Simulation summary

1. CrNiSbO<sub>6</sub> (P4<sub>2</sub>nm, No. 102): r2SCAN+U total magnetic moment 0.00 μB per formula unit
2. Sn<sub>2</sub>CuCoSc<sub>2</sub> (Pmc2<sub>1</sub>, No. 26): r2SCAN+rVV10 total spin moment 0.00 μB/formula unit
3. RbCoF3 (Pm-3m): revPBE+D3 (remark: in its own antiferromagnetic order) magnetic moment 0.00 μB/formula unit
4. Rb2NaPbAs2 (Ibam): DFT (r2SCAN) net magnetic moment 0.00 μB/formula unit
5. Be<sub>3</sub>Cu (Pm-3n, No. 223): DFT (r2SCAN) net magnetic moment 0.00 μB per formula unit
6. MoCu<sub>2</sub>Se<sub>4</sub> (P-42m, No. 111): r2SCAN+rVV10 magnetic moment 0.00 μB/formula unit
7. RbAuZnSb2 (P42/mmc): r2SCAN+rVV10 magnetic moment 0.00 μB per formula unit
8. hexagonal Mn3Ge (P63/mmc): DFT (PBE) (remark: in its own antiferromagnetic order) total magnetic moment 0.00 μB per formula unit